According to DFT-PBEsol, Ta6CN2 (P312, No. 149) has a unit cell volume (Z = 1) of 119.1 Å³. At the DFT-PBEsol level, the cadmium zinc aluminum oxide CdZnAl4O8 (Cm, No. 8) shows a unit cell volume of 287.2 Å³, a number of atoms in the cell of 28 and a volume per atom of 10.26 Å³. According to DFT (LDA), Hg2Cd3SeTe4 (I-4m2, No. 119) has a unit cell volume of 630.8 Å³ and a number of formula units Z of 2. At the r²SCAN+D3(BJ)-ATM level, intermetallic Y2Cu2Sn (P2/m, No. 10) shows a unit cell volume (5 atoms) of 104.7 Å³ and a volume per atom of 20.94 Å³. According to DFT (r2SCAN), La4TeS3 (R-3m, No. 166) has a unit cell volume (hexagonal axes) of 661.2 Å³ and a number of formula units Z of 3. According to DFT (r2SCAN), GaCr6MgLiC3 (P2/m, No. 10) has a unit cell volume of 293.8 Å³ and a number of formula units Z of 2. According to DFT (r2SCAN), intermetallic Ni3ZnGa2 (P6/mmm, No. 191) has a unit cell volume of 83.16 Å³ and a number of atoms in the cell of 6. According to DFT-PBEsol, ZnSnSe (R3m) has a unit cell volume (hexagonal axes, 9 atoms) of 244.3 Å³ and a volume per atom of 27.15 Å³. According to DFT-PBEsol, Ba4Zn2As2BiSb (Pm) has a unit cell volume (Z = 1) of 341.9 Å³. According to AM05, wurtzite MgS has a unit cell volume (Z = 2) of 90.89 Å³. At the MACE-MPA-0 (machine-learned potential) level, SnGeSb2Te5 (Cm) shows a unit cell volume of 610.3 Å³ and a number of formula units Z of 2. At the SCAN level, intermetallic ZnCu (P-6m2, No. 187) shows a unit cell volume (Z = 1) of 24.45 Å³. At the DFT (r2SCAN) level, ScAgSi2O6 (C2/c, No. 15) shows a unit cell volume (Z = 4) of 467.6 Å³. At the hybrid DFT (HSE06) level, intermetallic Zr2In (Cmcm, No. 63) shows a unit cell volume of 270.1 Å³, a number of formula units Z of 4 and a volume per atom of 22.51 Å³. At the r²SCAN+rVV10 level, ordered Cd0.75Zn0.25Te (I-42m, No. 121) shows a unit cell volume of 525.3 Å³, a number of atoms in the cell of 16 and a volume per atom of 32.83 Å³. At the r²SCANh level, Zn2InGaO5 (R3m) shows a unit cell volume (hexagonal axes, 27 atoms) of 312.7 Å³.